crystal	symmetry	theory	result
Sr4Ca4Co5Fe3O24	P1	r²SCAN+U	first-neighbor distance r(Co–O) 1.77 Å; first-neighbor distance r(Fe–O) 1.85 Å; first-neighbor distance r(Ca–O) 2.33 Å; first-neighbor distance r(Sr–O) 2.47 Å
Sc-Co-Zn compound Sc3Co2Zn	P4/mmm	r2SCAN	first-neighbor distance r(Sc–Co) 2.70 Å; first-neighbor distance r(Sc–Zn) 2.90 Å
CsNaFeO3 (cesium sodium iron oxide)	Cmcm	r²SCAN+U	first-neighbor distance r(Fe–O) 1.81 Å; first-neighbor distance r(Na–O) 2.38 Å; first-neighbor distance r(Cs–O) 2.86 Å
Ag2Te3	Fdd2	r²SCAN+rVV10	first-neighbor distance r(Ag–Te) 2.81 Å
In3O4 (indium oxide)	Fd-3m	r2SCAN	first-neighbor distance r(In–O) 2.19 Å
CrK2Sb2S6	C2/m	r²SCAN+rVV10	first-neighbor distance r(Cr–S) 2.43 Å; first-neighbor distance r(Sb–S) 2.66 Å; first-neighbor distance r(K–S) 3.13 Å
Cr3SBr7	P3m1	r²SCAN+U+rVV10	first-neighbor distance r(Cr–S) 2.36 Å; first-neighbor distance r(Cr–Br) 2.51 Å
C7H13BF3N	P21/m	r²SCAN+rVV10	first-neighbor distance r(C–H) 1.09 Å; first-neighbor distance r(B–F) 1.39 Å; first-neighbor distance r(C–N) 1.50 Å